HSE06+D3 run on BiAsS₃ [P2₁/c] finished: unit cell volume = 450.8 Å³, number of formula units Z = 4